{"formula": "rhombohedral Nb₄O₂₄Sr₇Zr₄", "sg": "R3", "xc": "PBEsol", "smallest principal value of the plasma frequency tensor [eV]": 2.38, "maximum plasma frequency over all directions [eV]": 2.43, "Drude plasma frequency for E ∥ a [eV]": 2.38, "plasma frequency along the b axis [eV]": 2.38, "intraband plasma frequency for c-axis polarisation [eV]": 2.43, "RMS Fermi velocity v_F,rms [10⁵ m/s]": 3.82}